When TbSeBr (space group Pmmn) is calculated with r2SCAN+rVV10 shifted to the HSE06 gap (remark: 4f levels left out), the onset of direct absorption at 1 per μm is 3.76 eV, the computed onset above band gap is 0.58 eV, the onset of direct absorption at 10 per μm is 3.83 eV, the direct absorption at 589 nm is 0.00 per μm and the efficiency of an ideal solar cell 0.5 μm thick by direct absorption is 0.6 %.